Calculated properties

Calculations on LiCrSnCl6 (P-31c, trigonal) with r2SCAN+U yield a field gradient Vzz (Li) of 0.012 ×10²¹ V/m², a field gradient's asymmetry (Li) of 0.00, a quadrupole coupling size (Li) of 0.012 MHz, a highest NQR line (Li) of 0.006 MHz, a field gradient Vzz (Cr) of 0.009 ×10²¹ V/m² and a field gradient's asymmetry (Cr) of 0.94. With r2SCAN+rVV10, we obtain for C30H22Cl2N2O4Pt (P-1, triclinic) a field gradient Vzz (N) of 3.79 ×10²¹ V/m², a field gradient's asymmetry (N) of 0.92, a quadrupole coupling size (N) of 1.87 MHz, a highest NQR line (N) of 1.83 MHz, a field gradient Vzz (Cl) of 20.5 ×10²¹ V/m² and a field gradient's asymmetry (Cl) of 0.10. Calculations on Ba3MgGe2 (Ibam, orthorhombic) with r2SCAN meta-GGA yield a field gradient Vzz (Mg) of -0.085 ×10²¹ V/m², a field gradient's asymmetry (Mg) of 0.93, a quadrupole coupling size (Mg) of 0.408 MHz, a highest NQR line (Mg) of 0.109 MHz, a field gradient Vzz (Ge) of 6.30 ×10²¹ V/m² and a field gradient's asymmetry (Ge) of 0.70. With r2SCAN+rVV10, we obtain for CuNb2Se4S2 (C2/m, monoclinic) a field gradient Vzz (Cu) of 0.51 ×10²¹ V/m², a field gradient's asymmetry (Cu) of 0.11, a quadrupole coupling size (Cu) of 2.72 MHz, a highest NQR line (Cu) of 1.36 MHz, a field gradient Vzz (Nb) of 5.16 ×10²¹ V/m² and a field gradient's asymmetry (Nb) of 0.53.